Simulation summary

PBEsol+SOC predicts that hexagonal CrIr₃ in P6₃/mmc has a magnetic moment per formula unit of 0.62 μB. r2SCAN meta-GGA predicts that Sr2RuSi in P4/nmm has a magnetic moment per formula unit of 0.00 μB.